DFT results

orthorhombic Lu3Pb7 (space group Cmmm, orthorhombic)
functional: PBEsol
conventional cell volume: 536.9 Å³
number of atoms in the cell: 20
volume per atom: 26.85 Å³

tetragonal Nb5Te4 (space group I4/m, tetragonal)
functional: r²SCAN
conventional cell volume (18 atoms): 399.4 Å³

trigonal Ti3Mo3C2P4 (space group P-3m1, trigonal)
functional: r²SCAN
conventional cell volume (12 atoms): 160.0 Å³

tetragonal ordered Cd0.5Hg0.5Se (space group P-4m2, tetragonal)
functional: PBEsol+U
conventional cell volume: 227.3 Å³
number of atoms in the cell: 8
volume per atom: 28.41 Å³

orthorhombic AuPd3In2 (space group Amm2, orthorhombic)
functional: MACE-MPA-0 (machine-learned potential)
conventional cell volume: 210.9 Å³
number of atoms in the cell: 12

ZnSb4(NH3)6S7 (space group P-1)
functional: r²SCAN+rVV10
conventional cell volume: 989.3 Å³
number of atoms in the cell: 72

monoclinic TiGe2O6 (space group C2, monoclinic)
functional: PBEsol
conventional cell volume: 274.3 Å³
number of atoms in the cell: 18

NaAg3HfSe4 (space group P-43m)
functional: PBEsol
conventional cell volume: 241.1 Å³
number of atoms in the cell: 9
volume per atom: 26.79 Å³

orthorhombic Hf2ZrMoO8 (space group Amm2, orthorhombic)
functional: SevenNet-0 (machine-learned potential)
conventional cell volume: 269.3 Å³
number of atoms in the cell: 24
volume per atom: 11.22 Å³

orthorhombic Ba2Br5 (space group Ibam, orthorhombic)
functional: PBEsol
conventional cell volume: 876.2 Å³
number of formula units Z: 4

B27 iron monoboride
functional: rVV10
conventional cell volume (8 atoms): 64.16 Å³
volume per atom: 8.020 Å³

Ca2CdTe2S (space group Immm)
functional: r²SCAN
conventional cell volume: 340.7 Å³
number of formula units Z: 2
volume per atom: 28.39 Å³

LiBeP (space group R-3m)
functional: r²SCAN+D3(BJ)
conventional cell volume (hexagonal axes, Z = 6): 236.1 Å³

tetragonal Ge2SnMgO4 (space group P4mm, tetragonal)
functional: rVV10
conventional cell volume (8 atoms): 129.0 Å³

tetragonal Ta2S5 (space group I4/mmm, tetragonal)
functional: MACE-MPA-0 (machine-learned potential)
conventional cell volume (Z = 2): 483.9 Å³

LuBN2 (space group R-3m)
functional: r²SCAN+rVV10
conventional cell volume (hexagonal axes): 157.2 Å³
number of atoms in the cell: 12